crystal & symmetry & system & theory & remark & result \\
\hline
Sr6Mn3RuO14 & #38 & - & r2SCAN+U & - & slope of ln(magnetic moment) vs. ln(volume) 0.51; incompressibility K 144 GPa \\
Ca2ZnNSb & #11 & +1% biaxial strain parallel to (100) & optB88-vdW & - & energy relative to the unstrained structure 1.510 meV per atom; average in-plane stress (tensile positive) 1.068 GPa \\
ZrNi2P2 & #139 & - & r2SCAN meta-GGA & without LO-TO splitting & maximum zone-center phonon frequency (no LO-TO splitting) 445 cm-1 \\
CaMg5S6 & #12 & - & r2SCAN meta-GGA & - & minimum magnesium–sulfur bond distance d_min 2.54 Å; minimum calcium–sulfur bond distance d_min 2.74 Å \\
Ba2Pd3ZnGe4 & P-4m2 & - & r2SCAN meta-GGA & - & ε2^inter(0.5 eV) 65; ε2^inter(0.75 eV) 42; ε2^inter(1 eV) 26; ε2^inter(1.25 eV) 19; ε2^inter(1.5 eV) 20; ε2^inter(2 eV) 12 \\
Cs2NaInI4 & P2/m & +3% biaxial strain in the (001) plane & TASK & doubtful: the run may have ended in a false, metastable or unconverged electronic or spin state & calculated minimum direct band gap 4.409 eV \\
NbWTe4 & #8 & - & r2SCAN+rVV10 & - & formation energy per atom -0.31 eV per atom \\
RbInI4 & #161 & - & r2SCAN+rVV10 & - & Bader partial charge averaged over Rb sites 0.84 e; Bader partial charge averaged over In sites 1.14 e; Bader partial charge averaged over I sites -0.50 e \\
AgSn2 & #139 & - & r2SCAN meta-GGA & - & Fermi-level DOS projected onto Ag 4d orbitals (per eV per Ag atom) 0.048; Fermi-level DOS projected onto Sn 5s orbitals (per eV per Sn atom) 0.091; Fermi-level DOS projected onto Sn 5p orbitals (per eV per Sn atom) 0.41 \\
YLi4Ag & #216 & - & HSE06 hybrid DFT & - & incompressibility 28 GPa \\
La3PdPt2In3 & #189 & - & r2SCAN meta-GGA & - & incompressibility 89 GPa \\
K2PdF4 & C2/m & electrons & HSE06 + SOC & The electrons are so heavy that they may hop rather than move in bands, which the calculation assumes & thermoelectric power at room temperature and a carrier density of 1e+18 cm⁻³ -779 μV/K; thermoelectric power at room temperature and a carrier density of 1e+19 cm⁻³ -580 μV/K; thermoelectric power at room temperature and a carrier density of 1e+20 cm⁻³ -382 μV/K; thermoelectric power at room temperature and a carrier density of 1e+21 cm⁻³ -185 μV/K \\
Au2In2Se3S & #5 & - & r2SCAN+rVV10 & - & electron band mass 0.42 m₀ \\
K2SiP2 & #72 & point defect In(Si), site fraction 1/6 & HSE06 hybrid DFT & - & calculated energy separation between the highest filled and lowest empty states 0.000 eV \\
LaAgSnTe3 & #11 & - & r2SCAN+rVV10 & - & ΔE(VB1–VB2) 0.35 eV \\
Rb3CePu2S6 & #12 & - & r2SCAN+rVV10 & - & magnetic moment per atom 0.92 μB/atom \\
UHTeI & #160 & - & r2SCAN+rVV10 & - & Fermi-level DOS projected onto U 6d orbitals (per eV per U atom) 0.047; Fermi-level DOS projected onto U 5f orbitals (per eV per U atom) 0.22; Fermi-level DOS projected onto H 1s orbitals (per eV per H atom) 0.00; Fermi-level DOS projected onto Te 5s orbitals (per eV per Te atom) 0.001; Fermi-level DOS projected onto Te 5p orbitals (per eV per Te atom) 0.044; Fermi-level DOS projected onto I 5p orbitals (per eV per I atom) 0.001 \\
KNaMoO2F4 & #129 & - & r2SCAN + SOC & - & energy separation of the spin-split valence bands 0.00 meV; k-linear spin-splitting coefficient of the valence band 0.00 eV Å; spin-orbit-induced spin splitting in the conduction band 0.00 meV; spin-splitting coefficient αCB 0.00 eV Å \\
dolomite-type BaTi(BO3)2 & R-3 & Si on B's site & HSE06 hybrid DFT & further charges may be stable; The perfect crystal gains by a distortion that a defect or a carrier set off in another calculation, so it is probably unstable at 0 K, and these numbers are for the undistorted form & ε(+/0) − Ev 3.49 eV; donor ionization energy (+/0) 0.74 eV \\
Mg2CoV2O8 & #64 & - & r2SCAN+U & - & C11 205 GPa; C12 66.0 GPa; C13 82.9 GPa; C22 233 GPa; C23 84.6 GPa; C33 215 GPa \\
BiZn2VO6 & #62 & - & r2SCAN meta-GGA & - & magnetic moment per atom 0.00 μB/atom \\
Nb3Si2(110) [P4/mbm] on La2O3(0001) [P-3m1] & - & - & r2SCAN+rVV10 & this method failed a lab check: work of separation & interface separation energy 2.01 J/m^2 \\
SnWMoS6 & - & atomically thin sheet & r2SCAN meta-GGA & - & a-axis lattice constant 3.306 Å; lattice constant b 17.61 Å; thickness between the outermost atoms 3.171 Å \\
CrTe2I & #12 & atomically thin sheet, 2 ML & rVV10 & - & surface EA 4.59 eV \\